CuPt-ordered GaInSb2 / PBE / unit-cell volume (hexagonal axes, 12 atoms): 399.2 Å³ / volume per atom: 33.27 Å³
As2Mg2Pt5 (P4/mmm, no. 123) / MS-B86bl / unit-cell volume: 148.7 Å³ / number of atoms in the cell: 9
AuNi4Sc (F-43m, no. 216) / r2SCAN / unit-cell volume: 309.6 Å³ / number of formula units Z: 4
Cl7ISr4 (Pm, no. 6) / vdW-DF-cx / unit-cell volume: 320.7 Å³ / number of atoms in the cell: 12 / volume per atom: 26.72 Å³
AsNiV (Pnma, no. 62) / r2SCAN / unit-cell volume (Z = 4): 158.8 Å³ / volume per atom: 13.23 Å³
HgTe5Zn4 (I-4m2, no. 119) / PBEsol / unit-cell volume: 583.0 Å³ / number of formula units Z: 2
fluorite-type PtSn2 / rev-vdW-DF2 / unit-cell volume (Z = 4): 287.2 Å³
AuInPd (C2/m, no. 12) / r²SCAN+SOC / unit-cell volume: 210.1 Å³ / number of atoms in the cell: 12 / volume per atom: 17.51 Å³
CrFeMgO4 (P4122, no. 91) / r²SCAN+U / unit-cell volume: 296.8 Å³ / number of atoms in the cell: 28
CuGaSi2 (P3m1, no. 156) / r2SCAN / unit-cell volume: 1409 Å³ / number of formula units Z: 20
gadolinium hexaboride (GdB6) (Pm-3m, no. 221) / r2SCAN / unit-cell volume (7 atoms): 68.95 Å³
Ca4Hf3O11Ti (Pm, no. 6) / PBEsol / unit-cell volume (Z = 1): 249.0 Å³ / volume per atom: 13.10 Å³
GaMoO4 (I41md) / r²SCANh / unit-cell volume (Z = 4): 252.0 Å³
LaNSeSr (Pca21, no. 29) / r2SCAN / unit-cell volume (16 atoms): 428.0 Å³
BaGa4La3 (Pmm2, no. 25) / r²SCAN+rVV10 / unit-cell volume (8 atoms): 234.3 Å³
As2Ba2S6Zn (P21, no. 4) / optB86b-vdW / unit-cell volume: 596.6 Å³ / number of atoms in the cell: 22
RaNb2O3 (I4/mmm) / r2SCAN / unit-cell volume (24 atoms): 384.2 Å³ / volume per atom: 16.01 Å³
L12 Ni3Ti (Pm-3m, no. 221) / LDA / unit-cell volume: 43.58 Å³ / number of atoms in the cell: 4 / volume per atom: 10.90 Å³
Al3Fe4In3Mn2 (I4/mmm, no. 139) / MACE-MPA-0 (machine-learned potential) / unit-cell volume (24 atoms): 353.2 Å³
Ge2HfO8Si (Pmmn, no. 59) / PBEsol / unit-cell volume (Z = 2): 237.8 Å³ / volume per atom: 9.908 Å³
Sc3PdGa5 (P-62m) / LDA / unit-cell volume (9 atoms): 149.0 Å³
BrCdS2Sb (C2/m, no. 12) / r2SCAN / unit-cell volume (20 atoms): 505.5 Å³
OSSn (P213, no. 198) / PBEsol / unit-cell volume (12 atoms): 187.0 Å³
hexagonal tantalum disilicide / r²SCAN+D3 / unit-cell volume (Z = 3): 127.7 Å³ / volume per atom: 14.19 Å³
CLa4S2Se (P2/m, no. 10) / MS-PBEl / unit-cell volume: 203.0 Å³ / number of atoms in the cell: 8
CuMn6Pt5 (Pmmm, no. 47) / PET-OMat-S (machine-learned potential) / unit-cell volume: 177.2 Å³ / number of atoms in the cell: 12 / volume per atom: 14.77 Å³
TaTi3C4 (Pm-3m) / PET-MAD-S 1.6 (machine-learned potential) / unit-cell volume: 83.79 Å³ / number of formula units Z: 1
Ca2IrSi (Amm2, no. 38) / r2SCAN / unit-cell volume (8 atoms): 193.0 Å³
BC8 elemental silicon / LDA / unit-cell volume (16 atoms): 286.9 Å³
Cs2AgCl4 (Cmmm) / HSEsol / unit-cell volume: 885.4 Å³ / number of atoms in the cell: 28
MoSe3 (P-62m) / r²SCAN+rVV10 / unit-cell volume (4 atoms): 102.0 Å³
AsPRu2Y (Fmm2, no. 42) / r2SCAN / unit-cell volume: 330.2 Å³ / number of formula units Z: 4